Computed values

Ti2SnC MAX phase in P63/mmc by r2SCAN -> net magnetic moment 0.00 μB per formula unit
rhombohedral Ag6MnF12 in R-3 by r2SCAN+U -> total magnetic moment per formula unit 1.00 μB
trigonal CaInFeF6 in P312 by PBEsol (remark: another spin order may be lower) -> net magnetic moment 5.00 μB/formula unit
orthorhombic La(CO3)(OH) (lanthanum hydroxycarbonate) in Imm2 by r2SCAN+rVV10 -> total magnetic moment 0.00 μB/formula unit
Nd3Th in R-3m by r2SCAN+rVV10 (remark: 4f moments left out) -> total spin moment 0.00 μB per formula unit
BaSrRuO4 in I4mm by PBEsol -> magnetic moment 0.50 μB per formula unit
orthorhombic Sc6Co2Sn in Immm by PBE -> net moment 0.00 μB/formula unit
monoclinic Na2TlReCl8 in P2/m by r2SCAN+rVV10 -> magnetic moment 0.00 μB per formula unit